First-principles data

Zr0.233Ti0.767N (space group No. 225), substitutionally disordered alloy; r2SCAN; alloy formation energy relative to the end members 46.7 meV/atom; regular-solution interaction parameter 0.522 eV per shared site; volumetric mass density 5.89 g/cc; (V − V_Vegard)/V_Vegard 1.0 %
Sc5Pd2Al3 (space group Cmcm); r2SCAN; mean atomic volume 20 Å3/atom
VTaGe4 (space group C2/m); PBEsol; mean atomic volume 15 Å3/atom
MnAsSe4 (space group C2/m), at 300 K; r²SCAN+rVV10; frequency below which phonons contribute 50% of κ_L 55 1/cm; frequency below which phonons contribute 90% of κ_L 115 1/cm
Sn5GeSb4 (space group I4/mmm); r²SCAN+rVV10; n(Ge 4p) per atom summed over filled states 2.7; Ge 4p-band center vs. E_F (occupied states) -2.70 eV; n(Sb 5s) per atom summed over filled states 1.7; Sb 5s-band center vs. E_F (occupied states) -9.13 eV; n(Sb 5p) per atom summed over filled states 3.3; Sb 5p-band center vs. E_F (occupied states) -2.96 eV
SrAtF (space group No. 129); r²SCAN+rVV10; in-plane (ab) hole effective mass 0.63 m₀
MnRb4Br6 (space group No. 167); r²SCAN+U+rVV10 shifted to the HSE06 gap; n(E ⊥ c) at 589 nm 1.73; refractive index at 589 nm for light polarized along c 1.74
PtCu2Au3 (space group C2/m); r2SCAN; average imaginary part of the interband relative permittivity (800–2500 nm) 36